First-principles data

r2SCAN gives Sr2Mg3H10 [C2/m] a formation energy of -0.4 eV/atom. PBEsol+DMFT predicts that Hf$_{Mo}$ (next to 1 Mo, 3 Ta and 4 W) in Mo$_{4}$Ta$_{2}$W$_{3}$ [P-3m1] (1 of 16 replaced) has a largest lasting moment of a d shell in the paramagnet of 0.063 μB and a largest instantaneous moment of a d shell of 1.716 μB. r2SCAN gives AlFeV [I4mm] a states at the Fermi level of 0.72 per eV per atom. r2SCAN gives O$_{8}$PdRbS$_{2}$ [P-1] a field gradient Vzz (Rb) of -2.21 ×10²¹ V/m², a field gradient's asymmetry (Rb) of 0.26, a quadrupole coupling size (Rb) of 7.14 MHz, a highest NQR line (Rb) of 3.61 MHz, a field gradient Vzz (S) of -4.38 ×10²¹ V/m² and a field gradient's asymmetry (S) of 0.91. r²SCAN+rVV10 shifted to the HSE06 gap predicts that C$_{12}$H$_{13}$Br$_{2}$N$_{3}$Pd [P-1] has a refractive index at 589 nm (at 27° from a) of 1.66, a refractive index at 589 nm (at 27° from b) of 2.00 and a refractive index at 589 nm (at 43° from c) of 2.06. r2SCAN predicts that Ca$_{3}$O$_{12}$PbTi$_{4}$ [Pm] has a field gradient Vzz (Pb) of 11.6 ×10²¹ V/m² and a field gradient's asymmetry (Pb) of 0.62. r²SCAN+rVV10 predicts that Br$_{7}$Cs$_{2}$Mg$_{2}$Rb [I4/mmm] has a mean Bader basin volume (Cs) of 38.5 Å³, a mean Bader basin volume (Rb) of 28.6 Å³, a mean Bader basin volume (Mg) of 5.9 Å³ and a mean Bader basin volume (Br) of 38.8 Å³. HSE06 predicts that Si on N's site in AlN [P42/mnm] (remark: further charges may be stable) has a transition level above valence band (+3/0) of 2.27 eV, a transition level below conduction band (+3/0) of 2.94 eV, a transition level above valence band (0/-1) of 2.99 eV and a transition level below conduction band (0/-1) of 2.22 eV. r2SCAN gives Ba$_{8}$Bi$_{4}$O$_{17}$ [I4mm] a mean electron effective mass of 0.61 m_e. r2SCAN predicts that the (110) surface of antifluorite Rb2Se [Fm-3m] has a surface energy of 0.2 J/m2. r²SCAN+rVV10 predicts that Cl$_{8}$NpSn$_{2}$ [C2/m] has an electron mass within layers of 11 m_e, an electron density of states mass of 7.8 m_e, an effective density of conduction states at 300 K of 5.5e+20 per cm³, a distance to the next conduction band of its spin of 0.00 eV, a distance to the conduction bottom of the other spin of 0.59 eV and a hole mass of 2.2 m_e. r²SCAN+rVV10 predicts that ScSe$_{4}$SnTl$_{2}$ [P2/m] has a volume of 27 Å³/atom. r²SCAN with HSE06 band edges predicts that Li$_{Cd}$ in CdCu$_{2}$S$_{3}$SeSi [Cm] (under the most favorable growth conditions for the defect) has a formation energy with Fermi level in mid gap of -0.11 eV. r2SCAN predicts that Ni6Ge2H [Fm-3m] has a mean Bader charge (Ni) of -0.02 e, a mean Bader charge (Ge) of 0.18 e and a mean Bader charge (H) of -0.25 e. r2SCAN gives CsTlAg2Br3Cl [P1] a density of 4.921 g/cm³, a mean distance to the nearest neighbour of 2.664 Å, a lattice constant a of 6.777 Å, a lattice constant b of 7.060 Å, a lattice constant c of 7.279 Å and a mean distance from Ag to its 2 nearest neighbours of 2.475 Å. r²SCAN+rVV10 predicts that LaYS3 [P21/m] has a shear modulus of 35.6 GPa, a Young's modulus of 92.1 GPa, a Poisson ratio of 0.29, a density of 4.31 g/cm³, a hydrostatic bulk modulus of 73.8 GPa and a universal anisotropy index of 0.18. r²SCAN+D3(BJ) gives the (11-20) surface plane of GaPd$_{2}$Sc [P6$_{3}$/mmc] (10.6 Å slab) a density of states within about 0.2 eV of the Fermi level of 0.566 states/eV per atom. r2SCAN gives ScHf3N4 [Pm-3m] a plasma frequency of 8.02 eV, a rms Fermi velocity of 10.7 ×10⁵ m/s and a resistivity times mean free path of 8.31 ×10⁻¹⁶ Ω m². GW (G0W0@r²SCAN) gives ordered GaAl$_{2}$O$_{5}$ [Pnnm] a calculated band gap of 7.0 eV. r2SCAN predicts that a random mixed crystal of Ru$_{0.75}$Ge$_{0.25}$O$_{2}$ [P4$_{2}$/mnm] has a volume of 10 Å³/atom. r²SCAN+rVV10 predicts that AmBi$_{3}$Ce$_{2}$ [P-3m1] has a sizes of spin moments (with spin-orbit coupling, Ce) of 0.89 μB, a sizes of spin moments (with spin-orbit coupling, Am) of 6.21 μB and a net spin moment (with spin-orbit coupling) of 8.10 μB per formula unit. r²SCAN with HSE06 band edges predicts that N$_{O}$ in Ba$_{3}$O$_{7}$Ti$_{2}$ [Fmm2] (16e position (0.24, 0.09, 0.27), grown under conditions most conducive to this defect) has a formation energy with Fermi level at valence band top (charge 0) of 2.04 eV and a formation energy with Fermi level at valence band top (charge -1) of 3.78 eV. r2SCAN gives Nb$_{5}$Si$_{3}$ [I4/mcm] (temperature: 300 K) a frequency below which heat is carried (50%) of 98 cm-1 and a frequency below which heat is carried (90%) of 172 cm-1. DD-RSH-CAM gives O$_{F}$ in tetragonal FLaO (remark: further charges may be stable) a transition level above valence band (0/-1) of 2.50 eV and a transition level below conduction band (0/-1) of 5.56 eV.